First-principles data

Task: estimate the r²SCAN result for HgCu4Ce (F-43m).
Answer: net spin moment 0.00 μB/atom

Q: What does r²SCAN give for NbHf2Co2N5 (P1)?
A: The net spin moment is 0.00 μB/atom.

Q: What does HSE give for VH4O2ICl (Cm) (remark: not the ground state)?
A: The net spin moment is 0.33 μB/atom.

Task: estimate the r²SCAN result for Hf4B2N3 (P-3m1).
Answer: net spin moment 0.00 μB/atom

Q: What does LDA+SOC give for rutile VO2 (P42/mnm)?
A: The net spin moment is 0.30 μB/atom.

Task: estimate the r²SCAN result for Ga6Ti5Sc (C2/m).
Answer: net spin moment 0.18 μB/atom

Task: estimate the r²SCAN result for Mo4LaSb12 (Im-3).
Answer: net spin moment 0.53 μB/atom

Task: estimate the r2SCAN+U result for HgPu2F7 (P-1).
Answer: net spin moment 0.90 μB/atom

Q: What does r²SCAN give for CsAu (F-43m)?
A: The net spin moment is 0.00 μB/atom.

Task: estimate the r²SCAN result for Cu2YCsOI4 (P2/m).
Answer: net spin moment 0.00 μB/atom

Task: estimate the r2SCAN+U result for V2MnK2O7 (P-421m).
Answer: net spin moment 0.00 μB/atom

Q: What does r²SCAN give for IrMn3Zr4 (P2/m)?
A: The net spin moment is 0.00 μB/atom.